DFT results

Zr2Mn5B4 in Fmmm; r²SCAN; PDOS(EF) of zirconium 4d orbitals per eV per atom of Zr: 0.63; PDOS(EF) of manganese 3d orbitals per eV per atom of Mn: 0.56; PDOS(EF) of boron 2p orbitals per eV per atom of B: 0.12
CuMnSb2Se5 in Cmc2_1; r2SCAN+rVV10; PDOS(EF) of copper 3d orbitals per eV per atom of Cu: 0.51; PDOS(EF) of manganese 3d orbitals per eV per atom of Mn: 0.33; PDOS(EF) of antimony 5s orbitals per eV per atom of Sb: 0.014; PDOS(EF) of antimony 5p orbitals per eV per atom of Sb: 0.049; PDOS(EF) of selenium 4p orbitals per eV per atom of Se: 0.38
ullmannite-type NiSbSe; r²SCAN; PDOS(EF) of nickel 3d orbitals per eV per atom of Ni: 0.69; PDOS(EF) of antimony 5s orbitals per eV per atom of Sb: 0.087; PDOS(EF) of antimony 5p orbitals per eV per atom of Sb: 0.21; PDOS(EF) of selenium 4p orbitals per eV per atom of Se: 0.32
Ti2CuSn in P4/mmm; r²SCAN; PDOS(EF) of titanium 3d orbitals per eV per atom of Ti: 0.44; PDOS(EF) of copper 3d orbitals per eV per atom of Cu: 0.073; PDOS(EF) of tin 5s orbitals per eV per atom of Sn: 0.004; PDOS(EF) of tin 5p orbitals per eV per atom of Sn: 0.079
Mg3Ir8B6 in Fmmm; r²SCAN; PDOS(EF) of iridium 5d orbitals per eV per atom of Ir: 0.23; PDOS(EF) of boron 2p orbitals per eV per atom of B: 0.077
Pt2TiIn in Pmmn; r²SCAN; PDOS(EF) of platinum 5d orbitals per eV per atom of Pt: 0.32; PDOS(EF) of titanium 3d orbitals per eV per atom of Ti: 1.45; PDOS(EF) of indium 5s orbitals per eV per atom of In: 0.035; PDOS(EF) of indium 5p orbitals per eV per atom of In: 0.33
Ca2Pd4Sb3 in Cmce; r²SCAN; PDOS(EF) of calcium 3d orbitals per eV per atom of Ca: 0.19; PDOS(EF) of palladium 4d orbitals per eV per atom of Pd: 0.20; PDOS(EF) of antimony 5s orbitals per eV per atom of Sb: 0.043; PDOS(EF) of antimony 5p orbitals per eV per atom of Sb: 0.37
Sr3Mg7Ge4 in C2/m; r²SCAN; PDOS(EF) of strontium 4d orbitals per eV per atom of Sr: 0.35; PDOS(EF) of germanium 4s orbitals per eV per atom of Ge: 0.022; PDOS(EF) of germanium 4p orbitals per eV per atom of Ge: 0.37
HfNiPdZn in I-4m2; r²SCAN; PDOS(EF) of hafnium 5d orbitals per eV per atom of Hf: 0.29; PDOS(EF) of nickel 3d orbitals per eV per atom of Ni: 0.44; PDOS(EF) of palladium 4d orbitals per eV per atom of Pd: 0.19; PDOS(EF) of zinc 3d orbitals per eV per atom of Zn: 0.004
MnTi2Te4 in C2/m; r²SCAN; PDOS(EF) of manganese 3d orbitals per eV per atom of Mn: 0.081; PDOS(EF) of titanium 3d orbitals per eV per atom of Ti: 0.51; PDOS(EF) of tellurium 5s orbitals per eV per atom of Te: 0.002; PDOS(EF) of tellurium 5p orbitals per eV per atom of Te: 0.13
AcPd3Au2 in P6/mmm; r²SCAN; PDOS(EF) of actinium 6d orbitals per eV per atom of Ac: 0.43; PDOS(EF) of actinium 5f orbitals per eV per atom of Ac: 0.055; PDOS(EF) of palladium 4d orbitals per eV per atom of Pd: 0.26; PDOS(EF) of gold 5d orbitals per eV per atom of Au: 0.063
Ti8InBi2 in C2/m; r²SCAN; PDOS(EF) of titanium 3d orbitals per eV per atom of Ti: 0.62; PDOS(EF) of indium 5s orbitals per eV per atom of In: 0.009; PDOS(EF) of indium 5p orbitals per eV per atom of In: 0.11; PDOS(EF) of bismuth 6s orbitals per eV per atom of Bi: 0.005; PDOS(EF) of bismuth 6p orbitals per eV per atom of Bi: 0.077
Li4MnTi3S8 in R-3m; r²SCAN; PDOS(EF) of manganese 3d orbitals per eV per atom of Mn: 0.021; PDOS(EF) of titanium 3d orbitals per eV per atom of Ti: 0.89; PDOS(EF) of sulfur 3p orbitals per eV per atom of S: 0.074
Ba2MgAgZn2 in Ibam; r²SCAN; PDOS(EF) of barium 5d orbitals per eV per atom of Ba: 1.25; PDOS(EF) of silver 4d orbitals per eV per atom of Ag: 0.039; PDOS(EF) of zinc 3d orbitals per eV per atom of Zn: 0.005
Pt4GeSi3 in Pm; r²SCAN; PDOS(EF) of platinum 5d orbitals per eV per atom of Pt: 0.19; PDOS(EF) of germanium 4s orbitals per eV per atom of Ge: 0.073; PDOS(EF) of germanium 4p orbitals per eV per atom of Ge: 0.18; PDOS(EF) of silicon 3p orbitals per eV per atom of Si: 0.16
Ba2NiRhSn4 in Amm2; r²SCAN; PDOS(EF) of barium 5d orbitals per eV per atom of Ba: 0.36; PDOS(EF) of nickel 3d orbitals per eV per atom of Ni: 0.52; PDOS(EF) of rhodium 4d orbitals per eV per atom of Rh: 0.53; PDOS(EF) of tin 5s orbitals per eV per atom of Sn: 0.038; PDOS(EF) of tin 5p orbitals per eV per atom of Sn: 0.38
La2PdCu3P4 in P-4m2; r²SCAN; PDOS(EF) of lanthanum 5d orbitals per eV per atom of La: 0.21; PDOS(EF) of lanthanum 4f orbitals per eV per atom of La: 0.096; PDOS(EF) of palladium 4d orbitals per eV per atom of Pd: 0.28; PDOS(EF) of copper 3d orbitals per eV per atom of Cu: 0.14; PDOS(EF) of phosphorus 3p orbitals per eV per atom of P: 0.36
MoGa in P4/nmm; r²SCAN; PDOS(EF) of molybdenum 4d orbitals per eV per atom of Mo: 0.70; PDOS(EF) of gallium 4s orbitals per eV per atom of Ga: 0.061; PDOS(EF) of gallium 4p orbitals per eV per atom of Ga: 0.18
Pt2Ag3Zn4 in C2/m; r²SCAN; PDOS(EF) of platinum 5d orbitals per eV per atom of Pt: 0.17; PDOS(EF) of silver 4d orbitals per eV per atom of Ag: 0.041; PDOS(EF) of zinc 3d orbitals per eV per atom of Zn: 0.006
W2O5 in P2/m; r2SCAN+U; PDOS(EF) of tungsten 5d orbitals per eV per atom of W: 0.33; PDOS(EF) of oxygen 2p orbitals per eV per atom of O: 0.052
MgRh2Ge in Fm-3m; r²SCAN; PDOS(EF) of rhodium 4d orbitals per eV per atom of Rh: 0.36; PDOS(EF) of germanium 4s orbitals per eV per atom of Ge: 0.024; PDOS(EF) of germanium 4p orbitals per eV per atom of Ge: 0.24
NiPt6Ga2 in C2/m; r²SCAN; PDOS(EF) of nickel 3d orbitals per eV per atom of Ni: 0.83; PDOS(EF) of platinum 5d orbitals per eV per atom of Pt: 0.58; PDOS(EF) of gallium 4s orbitals per eV per atom of Ga: 0.047; PDOS(EF) of gallium 4p orbitals per eV per atom of Ga: 0.21
La8Si3Te4S in R-3m; r2SCAN+rVV10; PDOS(EF) of lanthanum 5d orbitals per eV per atom of La: 0.49; PDOS(EF) of lanthanum 4f orbitals per eV per atom of La: 0.060; PDOS(EF) of silicon 3p orbitals per eV per atom of Si: 0.12; PDOS(EF) of tellurium 5s orbitals per eV per atom of Te: 0.002; PDOS(EF) of tellurium 5p orbitals per eV per atom of Te: 0.064; PDOS(EF) of sulfur 3p orbitals per eV per atom of S: 0.028
Zr2Au3Zn5 in Cmc21; r²SCAN; PDOS(EF) of zirconium 4d orbitals per eV per atom of Zr: 1.16; PDOS(EF) of gold 5d orbitals per eV per atom of Au: 0.073; PDOS(EF) of zinc 3d orbitals per eV per atom of Zn: 0.009
SrIn2Al2 in I4/mmm; r²SCAN; PDOS(EF) of strontium 4d orbitals per eV per atom of Sr: 0.18; PDOS(EF) of indium 5s orbitals per eV per atom of In: 0.044; PDOS(EF) of indium 5p orbitals per eV per atom of In: 0.20; PDOS(EF) of aluminum 3p orbitals per eV per atom of Al: 0.15
Y3AgAl3Sn2 in P-62m; r²SCAN; PDOS(EF) of yttrium 4d orbitals per eV per atom of Y: 0.61; PDOS(EF) of silver 4d orbitals per eV per atom of Ag: 0.092; PDOS(EF) of aluminum 3p orbitals per eV per atom of Al: 0.20; PDOS(EF) of tin 5s orbitals per eV per atom of Sn: 0.019; PDOS(EF) of tin 5p orbitals per eV per atom of Sn: 0.24
CsCe2Se6 in Immm; r2SCAN+rVV10; PDOS(EF) of cerium 5d orbitals per eV per atom of Ce: 0.037; PDOS(EF) of cerium 4f orbitals per eV per atom of Ce: 2.48; PDOS(EF) of selenium 4p orbitals per eV per atom of Se: 0.017
YbCu2Si2 in I4/mmm; r²SCAN; PDOS(EF) of ytterbium 5d orbitals per eV per atom of Yb: 0.35; PDOS(EF) of ytterbium 4f orbitals per eV per atom of Yb: 1.30; PDOS(EF) of copper 3d orbitals per eV per atom of Cu: 0.098; PDOS(EF) of silicon 3p orbitals per eV per atom of Si: 0.28
MnFe3Al2 in Cmmm; r²SCAN; PDOS(EF) of manganese 3d orbitals per eV per atom of Mn: 0.49; PDOS(EF) of iron 3d orbitals per eV per atom of Fe: 0.55; PDOS(EF) of aluminum 3p orbitals per eV per atom of Al: 0.20
Cm3Os2O10 in P-1; r²SCAN; Fermi-level density of states projected onto Cm 6d orbitals (eV⁻¹ per Cm atom): 0.012; Fermi-level density of states projected onto Cm 5f orbitals (eV⁻¹ per Cm atom): 0.013; PDOS(EF) of osmium 5d orbitals per eV per atom of Os: 0.21; PDOS(EF) of oxygen 2p orbitals per eV per atom of O: 0.045
Cs4TlPb3F12 in Im-3m; r²SCAN; PDOS(EF) of thallium 6s orbitals per eV per atom of Tl: 1.49; PDOS(EF) of thallium 6p orbitals per eV per atom of Tl: 0.010; PDOS(EF) of lead 6s orbitals per eV per atom of Pb: 0.082; PDOS(EF) of lead 6p orbitals per eV per atom of Pb: 0.062; PDOS(EF) of fluorine 2p orbitals per eV per atom of F: 0.10
TiTaMo in C2/m; r²SCAN; PDOS(EF) of titanium 3d orbitals per eV per atom of Ti: 1.17; PDOS(EF) of tantalum 5d orbitals per eV per atom of Ta: 0.66; PDOS(EF) of molybdenum 4d orbitals per eV per atom of Mo: 0.45